Computed values

1. Pt2CuZn3 [P-3m1]: DFT (r2SCAN) energy of formation -0.45 eV per atom
2. cobalt(IV) oxide [C2/m]: r²SCAN+U+rVV10 energy above hull 200 meV/atom, density 5.07 g/cm³
3. YCuF5 [C2/c]: DFT (r2SCAN) vibrational free energy (50 K) 47 meV/atom, vibrational free energy (100 K) 45 meV/atom, vibrational free energy (200 K) 31 meV/atom, vibrational free energy (298 K) 8 meV/atom, vibrational free energy (600 K) -101 meV/atom, vibrational free energy (1000 K) -304 meV/atom
4. TiWS3Se [P3m1]: r²SCAN+D3(BJ) density 5.894 g/cm³, mean distance to the nearest neighbour 2.436 Å, lattice constant a 3.277 Å, lattice constant c 12.33 Å, mean distance from the W site to its 6 nearest neighbours 2.475 Å
5. TiAgCu [I4mm]: SevenNet-l3i5 (machine-learned potential) lowest optical phonon at the zone centre (negative if imaginary) 154.1 cm⁻¹
6. Ba2SnSe2S2 [P21/m]: hybrid DFT (HSE06) electronic permittivity 4.96, refractive index 2.23, birefringence 0.056, reflectance below the gap 0.145, electronic polarisability 29.2 Å³ per formula unit
7. Li4CrNbW2O12 [P1]: r²SCAN+U volume 10.1 Å³ per atom
8. Si2BP [I-42d], p-type carriers: r²SCAN with spin–orbit coupling (remark: The undoped crystal's own electrons and holes change the coefficient by 10 μV/K or more up to 10¹⁸ per cm³ at 600 K and up to 10¹⁹ at 900 K, and the second set's often at heavier doping and lower temperature too. Those values hang on the gap, and on giving electrons and holes the same relaxation time. r2SCAN usually makes a gap too narrow. HSE06 gives these bands a gap of 0.93 eV) Seebeck coefficient at 900 K (doping 1e+18 per cm³) 68 μV/K, Seebeck coefficient at 900 K (doping 1e+19 per cm³) 358 μV/K, Seebeck coefficient at 900 K (doping 1e+20 per cm³) 278 μV/K, Seebeck coefficient at 900 K (doping 1e+21 per cm³) 117 μV/K
9. CaNiCuGe2 [I-4m2]: DFT (r2SCAN) wavelength (dip in reflectance) 580 nm, reflectance (dip in reflectance) 27 %
10. Nb3Ni5Sb5 [C2]: SevenNet-l3i5 (machine-learned potential) volume 20.1 Å³ per atom
11. K4RuO5 [C2]: DFT (r2SCAN) (remark: has imaginary modes; without LO-TO splitting) top optical phonon 764 cm⁻¹
12. CoPd2Se4 [C2/m]: DFT (r2SCAN) site moments (Co) 1.07 μB
13. As19Sb22Se59 glass: r²SCAN+rVV10 (remark: a learned potential made the glass; this method failed its lab check; its conductivities tend to be low) Allen-Feldman thermal conductivity (100 K) 0.144 W/(m K), Allen-Feldman thermal conductivity (150 K) 0.153 W/(m K), Allen-Feldman thermal conductivity (200 K) 0.157 W/(m K), Allen-Feldman thermal conductivity (250 K) 0.159 W/(m K), Allen-Feldman thermal conductivity (400 K) 0.161 W/(m K), Allen-Feldman thermal conductivity (500 K) 0.162 W/(m K)
14. Fe8Co2Al9Si [P4/m], double counting: fixed, bands: pbesol, kelvin: 600: PBEsol+DMFT at 600 K with a fixed double counting, paramagnetic paramagnet's gap by DMFT 0.0 eV, mass enhancement by DMFT 2.44, electronic heat capacity coefficient γ by DMFT, per formula unit 90.7 mJ/(mol K²), paramagnet's largest lasting local moment along one axis by DMFT 0.92 μB, largest instantaneous local moment along one axis by DMFT 1.85 μB
15. Sn4Ge2Se3Te3 [P2/m], -0.5% equibiaxial strain in (001): DFT (LDA) calculated band gap 0.00 eV
16. BiNiTe [Pmn21]: r²SCAN+rVV10, with independent particles film's extinction coefficient k at 193 nm 1.97, film's refractive index n at 193 nm 1.21
17. Ge15P10Se40Te35 glass: r²SCAN+rVV10 (remark: a learned potential made the glass) harmonic heat capacity (500 K) 0.271 J/(g K), harmonic heat capacity (600 K) 0.272 J/(g K)
18. Tm2Te5 [Cmcm]: r²SCAN+rVV10 width of hyperbolic range 1.80 eV, mean interband ε2 from 800 to 2500 nm 11
19. Cs2AgRuCl6 [Fm-3m]: r²SCAN+rVV10 energy above hull 3 meV/atom, cohesive energy 3.40 eV/atom, density 4.38 g/cm³
20. SiOF2 [Pbcm]: r²SCAN+rVV10 and r²SCAN electron Frohlich coupling 2.03, electron polaron binding 172 meV, electron polaron mass 0.84 m_e, hole Frohlich coupling 5.17, hole polaron binding 457 meV, mean longitudinal polar phonon 82 meV
21. Ru2Al3 [I4/mmm]: DFT (r2SCAN) (remark: metallic, and in good metals electrons carry most of the heat) electronic thermal conductivity by Wiedemann Franz at 300 K 87 W/(m K), bulk over shear modulus 1.62, longitudinal sound speed 7.16 km/s, transverse sound speed 4.17 km/s, mean sound speed 4.62 km/s, Debye temperature 578 K, minimum lattice thermal conductivity 1.5 W/(m K)
22. K3TlPu2Se6 [C2/m]: r²SCAN+rVV10 effective density of valence states at 300 K 1.4e+20 per cm³, distance to the next valence band of its spin 0.33 eV, distance to the valence top of the other spin 0.05 eV
23. NaBaHgBi [F-43m]: r²SCAN+rVV10 energy of formation -0.74 eV per atom
24. MnSn4Te5(100) slab [I4], top layer Sn, then Te, from the bulk band edges: hybrid DFT (HSE06) surface ionization energy 4.32 eV
25. Ca2Pt3InGe4 [P-4m2]: DFT (r2SCAN) volume 19.6 Å³ per atom
26. Sc2TiPt9 [P4/mmm]: DFT (LDA) density of states within about 0.4 eV of the Fermi level 0.520 states/eV per atom
27. Cu2SiTe3 [Cc], Si on the Te site (Si_Te), site 4a: 0.38 0.08 0.13: r²SCAN+rVV10 with HSE06 band edges (remark: further charges may be stable) transition level above valence band (0/-1) 0.03 eV, transition level below conduction band (0/-1) 0.84 eV, transition level above valence band (-1/-2) 0.11 eV, transition level below conduction band (-1/-2) 0.76 eV
28. La2RhSn8 [P4/mmm]: DFT (r2SCAN) interband ε2 (3 eV) 15, interband ε2 (5 eV) 6.6
29. hafnium dioxide [Pbca]: a search for hops corrected in HSE06 (with a learned potential, which alone relaxed some or all structures) migration barrier for interstitial Cu along the easiest path, by HSE06 1.94 eV
30. Sc2AlGaN4 [Pm], at 10 GPa: DFT-PBEsol longest distance from N to its first shell of neighbours 2.186 Å, change in volume -8.987 %
31. ZnV4(PO4)6 [P-1]: r²SCAN+U net moment 0.00 μB per atom
32. CaAg2P4O12 [P4/nbm]: DFT (r2SCAN) bulk modulus 83 GPa